First-principles data

Within r²SCAN+rVV10, a film of TaO$_2$(100) [P4$_2$/mnm] on BeTe(110) [F-43m] (remark: this method failed a lab check: work of separation) is found to have a W$_{sep}$ of 0.546 J m⁻². Within r²SCAN+rVV10, a film of Sn(100) [I4$_1$/amd] on ScPd$_3$(111) [Pm-3m] is found to have a W$_{sep}$ of 2.37 J m⁻², a minimum interfacial distance of 2.58 Å and a work function difference (Sn minus ScPd$_3$) of -0.327 eV. Within r²SCAN+rVV10, a film of Ge$_2$Sb$_2$Te$_5$(0001) [P-3m1] on TbAsO$_4$(100) [I4$_1$/amd] is found to have a W$_{sep}$ of 0.33 J m⁻², a minimum interfacial distance of 3.14 Å and a potential step due to the interface dipole of -0.21 eV. a film of Y$_2$Ti$_2$O$_7$(110) [Fd-3m] on GaAs(110) [F-43m] was studied in r²SCAN+rVV10, where its W$_{sep}$ equals 0.489 J m⁻², its minimum interfacial distance equals 1.95 Å and its potential step due to the interface dipole equals -1.62 eV. Within r²SCAN+rVV10, a film of FeF$_2$(101) [P4$_2$/mnm] on BaSiO$_3$(001) [P2$_1$2$_1$2$_1$] is found to have a W$_{sep}$ of 0.937 J m⁻², a minimum interfacial distance of 2.07 Å and a potential step due to the interface dipole of 2.38 eV. a film of Ag(110) [Fm-3m] on ZrGeTe$_4$(010) [Cmc2$_1$] was studied in r²SCAN+rVV10 (remark: this method failed a lab check: work of separation), where its W$_{sep}$ equals 0.724 J m⁻². a film of Yb(111) [Fm-3m] on GaSe(0001) [P-6m2] was studied in r²SCAN+rVV10 (remark: this method failed a lab check: work of separation), where its W$_{sep}$ equals 1.14 J m⁻². P6/mmm ThNi2(10-11) on Pmc21 AlInN2(010) [wurtzite (10-10)] was studied in r²SCAN+rVV10 (remark: this method failed a lab check: work of separation), where its W$_{sep}$ equals 2.96 J m⁻².